## LuNbO4 [C2/m], at 600 K
r²SCAN results
CV per unit volume: 2.59 MJ/(m³ K)

## iron orthosilicate (Fe2SiO4) [R-3], at 300 K
r2SCAN+U results
CV per unit volume: 2.97 MJ/(m³ K)

## calcium vanadium oxide (Ca2VO4) [I-42d], at 600 K
r2SCAN+U results
CV per unit volume: 2.59 MJ/(m³ K)

## sodium copper carbide (NaCuC2) [P4/mmm], at 300 K
r²SCAN results
CV per unit volume: 1.91 MJ/(m³ K)